First-principles data

CuSbOSe (space group R3m) by DFT (PBEsol) => unit-cell volume (hexagonal axes, 12 atoms) 216.8 Å³, volume per atom 18.07 Å³
Ho2CN2O2 (space group P-3m1) by DFT (PBEsol) => unit-cell volume 95.03 Å³, number of atoms in the cell 7
Na$_{3}$FeO$_{3}$ (space group P$\bar{1}$) by DFT (r2SCAN) => unit-cell volume 192.6 Å³, number of atoms in the cell 14, volume per atom 13.76 Å³
ordered Hf$_{2}$Ge$_{0.5}$Si$_{0.5}$ (space group I422) by rev-vdW-DF2 => unit-cell volume (12 atoms) 228.4 Å³, volume per atom 19.03 Å³
In$_{2}$GaAs$_{2}$Sb (space group P3m1) by DFT (PBEsol) => unit-cell volume (Z = 1) 170.6 Å³
Rb$_{2}$Li$_{2}$HfTe$_{4}$ (space group C222) by r2SCAN+rVV10 => unit-cell volume (Z = 2) 629.1 Å³
NbCoP (space group Pnma) by DFT (PBEsol) => unit-cell volume 149.1 Å³, number of formula units Z 4
PdF$_{2}$ (space group Fm$\bar{3}$m) by DFT (LDA) => unit-cell volume (12 atoms) 138.9 Å³, volume per atom 11.58 Å³
LiIr (space group P$\bar{6}$m2) by DFT (r2SCAN) => unit-cell volume 26.50 Å³, number of atoms in the cell 2
CsPaO$_{3}$ (space group C2/m) by DFT (r2SCAN) => unit-cell volume 880.0 Å³, number of atoms in the cell 40
FeSn$_{2}$TaO$_{8}$ (space group Immm) by DFT (r2SCAN) (remark: not the ground state) => unit-cell volume (48 atoms) 558.9 Å³
zinc-blende AlAs (space group F-43m) by DFT (PBE) => unit-cell volume 188.7 Å³, number of atoms in the cell 8